First-principles data

W7Ge [P4/mmm] was studied in DFT-r2SCAN, where its formation energy equals 0.16 eV/atom. bismuth oxytelluride (Bi2O2Te) [I4/mmm, no. 139] was studied in GW (G0W0@HSE06), where its calculated least direct gap equals 1.79 eV, its quasiparticle weight at valence top equals 0.78 and its quasiparticle weight at conduction bottom equals 0.81. Electrons in InAl3(BO3)4 [R32] was studied in HSE06 + spin-orbit coupling, where its Seebeck coefficient at 300 K (doping 1e+18 per cm³) equals -419 μV/K, its Seebeck coefficient at 300 K (doping 1e+19 per cm³) equals -228 μV/K and its Seebeck coefficient at 300 K (doping 1e+20 per cm³) equals -77 μV/K. Within rVV10, GaSeF [P21/m] is found to have a calculated smallest direct gap of 2.207 eV. CsLiHgS2 [Cmme] (at 300 K) was studied in r²SCAN+rVV10, where its lattice thermal conductivity (a) equals 1.6 W/(m K), its lattice thermal conductivity (b) equals 0.79 W/(m K) and its lattice thermal conductivity (c) equals 1.2 W/(m K). CdAgNaGeO4 [I-4, no. 82] was studied in SevenNet-l3i5 (machine-learned potential), where its lowest optical phonon at the zone centre (negative if imaginary) equals 49.38 cm⁻¹. Mg3Se4O10Cl2 [C2/m, no. 12] was studied in r²SCAN+U, where its bulk modulus equals 42 GPa. Within r²SCAN+rVV10, Zr12CsSi12Te7Se5I [Amm2, no. 38] is found to have a formation energy of -1.08 eV/atom. Within r²SCAN+rVV10, MgCd3S4 [I-42m] is found to have a volume of 24.4 Å³/atom. Ga2MnSO3 [P1, no. 1] was studied in PBEsol+DMFT (remark: not the ground state), where its calculated band gap equals 2.89 eV. Within HSE06+BSE, double perovskite GdBa2SbO6 (remark: doubtful) is found to have a binding energy of the lowest direct exciton of 0.711 eV and a refractive index at 589 nm with excitons of 2.042. Zn12Ni5Sr2 [R-3m, no. 166] was studied in DFT-r2SCAN, where its mean Bader basin volume (Sr) equals 18.0 Å³, its mean Bader basin volume (Ni) equals 13.5 Å³ and its mean Bader basin volume (Zn) equals 15.5 Å³. PbSeO3 [R3m] was studied in DD-r²SCANH with spin-orbit coupling, where its calculated band gap equals 3.87 eV. Experiment gives PbSeO3 (P21/m) a band gap of 3.17 eV. Cu4Pt3Sc2 [C2/m, no. 12] was studied in DFT-r2SCAN, where its permittivity at 633 nm (ε1) equals 5.1 and its permittivity at 633 nm (ε2) equals 17. W2CoLa2Ba2O12 [R-3m, no. 166] was studied in r²SCAN+U, where its volume equals 13.4 Å³/atom. Hf5Rh6In [Immm] was studied in DFT-r2SCAN, where its colour CIELAB (L*) equals 70, its colour CIELAB (a*) equals 5, its colour CIELAB (b*) equals 4 and its colour CIELAB (C*) equals 6. Within r²SCAN with HSE06 band edges, C substituting for P in ZnBeSi2P4 [I-4, no. 82] (in the growth that favours it most) is found to have a formation energy with Fermi level at valence band top (charge 0) of 2.52 eV and a formation energy with Fermi level at valence band top (charge -1) of 2.59 eV. Within r²SCAN+U, YTiF6 [Immm] is found to have a site moments (Ti) of 0.73 μB. Within AM05, Ca2N2H [C2/c, no. 15] is found to have a formation energy of -0.80 eV/atom. VLi2NaSe4 [I-42m, no. 121] was studied in r²SCAN+rVV10, where its field gradient Vzz (Na) equals 0.75 ×10²¹ V/m², its field gradient's asymmetry (Na) equals 0.00, its quadrupole coupling size (Na) equals 1.89 MHz, its highest NQR line (Na) equals 0.946 MHz, its field gradient Vzz (Li) equals 0.072 ×10²¹ V/m² and its field gradient's asymmetry (Li) equals 0.00. In2Rh3La [P6/mmm, no. 191] was studied in DFT-r2SCAN, where its volume equals 20.7 Å³/atom. Within DFT-r2SCAN, ZnPtSc3 [Cmcm, no. 63] is found to have a field gradient Vzz (Zn) of -2.27 ×10²¹ V/m², a field gradient's asymmetry (Zn) of 0.04, a quadrupole coupling size (Zn) of 6.69 MHz and a highest NQR line (Zn) of 2.01 MHz. potassium hexafluorotechnetate(IV) (K2TcF6) [P42/mnm, no. 136] was studied in DFT-r2SCAN, where its magnetic moment equals 0.33 μB/atom. Within r²SCAN+rVV10 with HSE06 band edges, the Ag self-interstitial in AgCsO [I4/mmm, no. 139] (in the growth that favours it most) is found to have a formation energy with Fermi level at valence band top (charge +1) of 1.00 eV, a formation energy with Fermi level at valence band top (charge 0) of 1.70 eV and a formation energy with Fermi level at valence band top (charge -1) of 3.69 eV. ScBiSe3 [P21/m, no. 11] was studied in r²SCAN+rVV10 and r²SCAN, where its strongest infrared line equals 195 cm-1, its strongest infrared line's intensity equals 637 km/mol, its total infrared intensity equals 2450 km/mol and its highest polar longitudinal frequency equals 295 cm-1. CaBiTeO6 [P-31c] was studied in DFT-r2SCAN, where its nearest neighbours (Te–O) equals 1.94 Å, its nearest neighbours (Bi–O) equals 2.24 Å and its nearest neighbours (Ca–O) equals 2.41 Å. KSePS [Cc, no. 9] was studied in DFT-PBEsol, where its lattice constant a equals 12.53 Å, its lattice constant b equals 6.209 Å, its lattice constant c equals 5.935 Å, its density equals 2.673 g/cm³, its mean distance to the nearest neighbour equals 2.374 Å and its β of the conventional cell equals 103.0 °. Within DFT-r2SCAN, IrY6Ge2 [P-62m, no. 189] is found to have a magnetic moment of 0.17 μB/atom. Within r²SCAN with HSE06 band edges, the Ga self-interstitial in wolframite-type gallium tantalate [P2/c, no. 13] (remark: further charges may be stable) is found to have a transition level above valence band (+3/+2) of 4.20 eV and a transition level below conduction band (+3/+2) of 0.95 eV. Within DFT-r2SCAN, CuZr3C [Cmcm, no. 63] is found to have an elastic constant (C44) of 55.4 GPa, an elastic constant (C55) of 81.2 GPa and an elastic constant (C66) of 56.8 GPa. The (100) surface of ZrPd2Cu [I4/mmm] (5.9 Å film) was studied in DFT-PBEsol, where its density of states within about 0.2 eV of the Fermi level equals 1.097 states/eV per atom. tI16-B2CO (at 5 GPa) was studied in vdW-DF2, where its calculated band gap equals 3.41 eV.